Formula; Symmetry; Theory; Result
CuMgMn₃O₈; C2/m; r²SCAN+U; "distance to the convex hull 93 meV/atom; mass density 4.49 g cm⁻³"
PtRbSi; Cmce; r²SCAN; "unscreened free-electron (Drude) plasma energy 3.19 eV; smallest eigenvalue of the unscreened plasma frequency tensor 0.46 eV; energy of the lowest plasmon mode 21.31 eV; localised surface plasmon Q factor (−ε1/ε2) for 633 nm light 0.46; total solar absorptance of an opaque surface 52 %; T_vis of a 10 nm film 61 %"